Simulation summary

At the PBEsol level, Cd1 Cs1 Na1 S2 in #119 shows a long-wavelength refractive index n_∞ averaged over polarisation directions of 2.185.